DFT results

compound & space group & functional & result \\
\hline
RbOH·2H₂O & P4mm & PBEsol & unit cell volume 88.11 Å³; number of atoms in the cell 9 \\
ScTaBe₇ & R-3m & r2SCAN & conventional cell volume (hexagonal axes) 580.5 Å³; number of formula units Z 6; volume per atom 10.75 Å³ \\
Ba₂Ag₆AlGa₃ & P-6m2 & r2SCAN & conventional cell volume (12 atoms) 264.0 Å³ \\
Cr₂O₂(TeO₃) & P-1 & r2SCAN & unit cell volume (16 atoms) 199.2 Å³ \\
Sr₅Bi₂OS & P4/mmm & r2SCAN & unit cell volume (Z = 1) 284.9 Å³ \\
IrNiCuAl & P4mm & PBEsol & volume of the unit cell 49.00 Å³; number of formula units Z 1 \\
Tl₆TeS₂ & P31m & r²SCAN+rVV10 & unit-cell volume 276.3 Å³; number of atoms in the cell 9; volume per atom 30.70 Å³ \\
ScAg₂ & I4/mmm & PBE & conventional cell volume 113.8 Å³; number of atoms in the cell 6 \\